{"compound": "Ga2 Nb1 Pt9", "space_group": "P4/mmm", "method": "r²SCAN", "ΔEf [eV per atom]": -0.57}
{"compound": "Cs1 Sc1 Te2", "space_group": "R-3m", "method": "GGA-PBEsol", "computed band gap Eg [eV]": 0.64}
{"compound": "tetragonal germanium(IV) oxide", "system": "Ga replacing Ge (Ga_{Ge})", "method": "HSE", "total magnetization for charge state q = 0 [Bohr magnetons]": 1, "total magnetization for charge state q = -1 [Bohr magnetons]": 0}
{"compound": "BaAuInGa2", "space_group": "Imm2", "method": "r²SCAN", "average net Bader charge per Ba atom [e]": 1.27, "average net Bader charge per Au atom [e]": -1.12, "average net Bader charge per In atom [e]": 0.15, "average net Bader charge per Ga atom [e]": -0.15}